Simulation summary

formula; space group; method; result
half-Heusler ScRhTe; -; r2SCAN+rVV10; "volume of the conventional unit cell 244.7 Å³; number of formula units Z 4"
C8H9NTe; P-1; r2SCAN+D3(BJ); volume of the conventional unit cell (Z = 2) 409.6 Å³
Cs2AgCl3; Pnma; r2SCAN+rVV10; "volume of the conventional unit cell 808.3 Å³; number of formula units Z 4; volume per atom 33.68 Å³"
anti-Th3P4-type La4Sb3; -; PET-OMat-S (machine-learned potential); "volume of the conventional unit cell 914.2 Å³; number of formula units Z 4"
Cr2FePd2; Cmcm; GGA-PBEsol; "volume of the conventional unit cell 253.1 Å³; number of atoms in the cell 20"
Sc3GaAl4N8; R-3m; PET-MAD-S 1.6+D3(BJ) (machine-learned potential); "volume of the conventional unit cell (hexagonal axes) 451.0 Å³; number of formula units Z 3; volume per atom 9.395 Å³"
TbOsB2; Pnma; r²SCAN; "volume of the conventional unit cell (16 atoms) 200.2 Å³; volume per atom 12.51 Å³"
ZrGe3; Pmma; r²SCAN; volume of the conventional unit cell (Z = 12) 929.8 Å³